First-principles data

According to r²SCAN+rVV10, TiWMoSe$_6$ in P3m1 has a volume of the conventional unit cell of 189.8 Å³ and a number of formula units Z of 1. According to PET-MAD-S 1.6 (machine-learned potential), Cd$_2$SnZn$_2$Te$_5$ in Cm (remark: doubtful: this method may have relaxed the cell to another structure than the given one) has a volume of the conventional unit cell of 669.7 Å³ and a number of formula units Z of 2. At the AM05 level, B$_2$PSb in R3m shows a volume of the conventional unit cell (hexagonal axes, Z = 3) of 178.7 Å³. At the r²SCAN+rVV10 level, Tl$_3$NbSe$_2$S$_2$ in Fmm2 shows a volume of the conventional unit cell of 932.8 Å³ and a number of formula units Z of 4. According to rigid-ion Morse (force field), SrCaTi$_2$O$_6$ in I$\bar{4}$2m has a volume of the conventional unit cell of 234.0 Å³ and a number of atoms in the cell of 20. According to DFT (PBE), IrPd2NiGe2 in P-4m2 has a volume of the conventional unit cell (Z = 1) of 89.49 Å³. At the Tersoff (force field) level, elemental silicon (Si) in C2/m shows a volume of the conventional unit cell (16 atoms) of 337.1 Å³. According to BLYP+D3(BJ), wurtzite cadmium monoxide has a volume of the conventional unit cell (Z = 2) of 67.52 Å³ and a volume per atom of 16.88 Å³. At the r²SCAN+rVV10 level, LiGaO2 in I-42d shows a volume of the conventional unit cell (Z = 4) of 169.7 Å³ and a volume per atom of 10.61 Å³. At the DFT (PBE) level, Li$_2$LaIn in Fm$\bar{3}$m shows a volume of the conventional unit cell of 362.2 Å³, a number of atoms in the cell of 16 and a volume per atom of 22.64 Å³. At the DFT (r2SCAN) level, Li$_3$InAs$_2$ in Ibam shows a volume of the conventional unit cell (Z = 4) of 480.5 Å³. At the PET-OMat-S (machine-learned potential) level, Cu2GeTe3 in Imm2 shows a volume of the conventional unit cell of 330.5 Å³ and a number of formula units Z of 2. According to MACE-MPA-0 (machine-learned potential), Pb$_3$C$_2$Ge in Imm2 has a volume of the conventional unit cell (Z = 2) of 267.9 Å³. At the r²SCAN+U level, Ni$_5$SbO$_8$ in Immm shows a volume of the conventional unit cell of 297.9 Å³, a number of formula units Z of 2 and a volume per atom of 10.64 Å³. According to DFT (r2SCAN), Ti$_2$RhPtSi$_2$ in P$\bar{6}$m2 has a volume of the conventional unit cell (6 atoms) of 85.49 Å³. According to DFT (PBEsol), AuGa$_4$AlSb$_6$ in P3m1 has a volume of the conventional unit cell (12 atoms) of 343.3 Å³ and a volume per atom of 28.61 Å³. According to DFT (LDA), ordered Sn$_{0.75}$Ge$_{0.25}$Te$_2$ in P2/m has a volume of the conventional unit cell (12 atoms) of 348.2 Å³. According to PBE+U, Ba$_2$InVO$_6$ in P$\bar{3}$m1 has a volume of the conventional unit cell of 430.5 Å³, a number of atoms in the cell of 30 and a volume per atom of 14.35 Å³. At the DFT (LDA) level, Sc$_2$InAlN$_4$ in P3m1 shows a volume of the conventional unit cell (8 atoms) of 105.7 Å³ and a volume per atom of 13.21 Å³. According to vdW-DF-cx, SrLaAsS in R3m has a volume of the conventional unit cell (hexagonal axes) of 340.8 Å³ and a number of formula units Z of 3. At the HISS level, SrLaIr$_4$Ge$_4$ in Cmmm shows a volume of the conventional unit cell of 368.6 Å³ and a number of formula units Z of 2. At the SevenNet-0 (machine-learned potential) level, Mg2SiTeSe3 in Cm shows a volume of the conventional unit cell (14 atoms) of 405.0 Å³ and a volume per atom of 28.93 Å³. According to MACE-MPA-0 (machine-learned potential), Mg$_2$FePN$_4$ in Fmm2 has a volume of the conventional unit cell (Z = 4) of 363.4 Å³. At the r²SCAN+rVV10 level, Mg$_2$SnS$_4$ in Pnma shows a volume of the conventional unit cell (28 atoms) of 604.5 Å³ and a volume per atom of 21.59 Å³.